{"compound": "Cu₂Au₈Sn", "space_group": "#12", "method": "r2SCAN", "electrons per atom (filled shells, Cu 3d)": 9.8, "band centre from the Fermi level (filled shells, Cu 3d) [eV]": -2.37, "electrons per atom (filled shells, Au 5d)": 9.7, "band centre from the Fermi level (filled shells, Au 5d) [eV]": -4.58, "electrons per atom (filled shells, Sn 5s)": 1.7, "band centre from the Fermi level (filled shells, Sn 5s) [eV]": -7.35}